First-principles data

rutile SnO₂; RPBE; unit cell volume (Z = 2): 77.17 Å³
InGaSSe (Pm); SCAN+rVV10; unit cell volume: 203.4 Å³; number of formula units Z: 2; volume per atom: 25.43 Å³
RbK3(SeS)(CO3) (P3m1); r2SCAN meta-GGA; unit cell volume (Z = 1): 244.6 Å³
hexagonal SiO₂ (P6₃22); MACE-MPA-0 (machine-learned potential); unit cell volume (Z = 4): 195.2 Å³; volume per atom: 16.26 Å³